PET-OMat-S (machine-learned potential) predicts that CaP2Pd4Si2Y (P4mm) has a unit cell volume of 170.9 Å³ and a number of atoms in the cell of 10.

MS2 gives alpha-antimony dioxide a volume of the conventional unit cell (24 atoms) of 313.9 Å³.

PBEsol+SOC predicts that RuCu (P-6m2) has a volume of the conventional unit cell (2 atoms) of 25.20 Å³.

WC gives Br6Cs2GeSn (P4/m) a cell volume V of 357.6 Å³, a number of formula units Z of 1 and a volume per atom of 35.76 Å³.

GGA-PBEsol gives BGSe (Pc) a cell volume V (24 atoms) of 622.6 Å³.

GGA-PBEsol predicts that rock-salt zinc monosulfide (Fm-3m) has a conventional cell volume (Z = 4) of 126.3 Å³.

r2SCAN+rVV10 gives monoclinic germanium monoarsenide a unit cell volume (Z = 12) of 566.2 Å³ and a volume per atom of 23.59 Å³.

HSE gives Co4Rh (I4/m) a unit cell volume (10 atoms) of 122.3 Å³.